1. F₈La₂Sr (Cm): r²SCAN powder d 0.10 pm/V, largest d with pump and harmonic polarised alike 0.19 pm/V, Miller ratio 0.034 pm/V
2. Cu2InAlS4 (I-42m): r²SCAN powder d 4.92 pm/V, largest d with pump and harmonic polarised alike 6.73 pm/V, Miller ratio 0.024 pm/V
3. GeO₆TeZn (P312): r²SCAN powder d 0.82 pm/V, largest d with pump and harmonic polarised alike 1.19 pm/V, Miller ratio 0.034 pm/V
4. wurtz-kesterite Ag₂S₄SiZn: r²SCAN powder d 7.39 pm/V, largest d with pump and harmonic polarised alike 14.5 pm/V, Miller ratio 0.066 pm/V
5. As₂Ba₃P (P6̄2m): r²SCAN powder d 2.02 pm/V, largest d with pump and harmonic polarised alike 2.92 pm/V, Miller ratio 0.008 pm/V
6. CaLaGa3S7 (P21): r²SCAN powder d 2.31 pm/V, largest d with pump and harmonic polarised alike 3.21 pm/V, Miller ratio 0.030 pm/V
7. boron carbide (Cm): r²SCAN powder d 1.36 pm/V, largest d with pump and harmonic polarised alike 2.67 pm/V, Miller ratio 0.007 pm/V
8. SrAl2O4 (P21): r²SCAN powder d 0.15 pm/V, largest d with pump and harmonic polarised alike 0.27 pm/V, Miller ratio 0.028 pm/V
9. Be₂MgTe₃ (Cc): r²SCAN powder d 8.08 pm/V, largest d with pump and harmonic polarised alike 11.7 pm/V, Miller ratio 0.055 pm/V
10. Al₂La₆S₁₄Si (P3): r²SCAN powder d 2.16 pm/V, largest d with pump and harmonic polarised alike 3.27 pm/V, Miller ratio 0.016 pm/V
11. GaPSe3S (P1): r²SCAN powder d 38.0 pm/V, largest d with pump and harmonic polarised alike 64.0 pm/V, Miller ratio 0.248 pm/V
12. Al₁₀O₁₉Si₂ (Pm): r²SCAN powder d 0.13 pm/V, largest d with pump and harmonic polarised alike 0.26 pm/V, Miller ratio 0.030 pm/V
13. Cd3ZnS4 (P-43m): r²SCAN powder d 12.2 pm/V, largest d with pump and harmonic polarised alike 16.6 pm/V, refractive index 2.347, Miller ratio 0.133 pm/V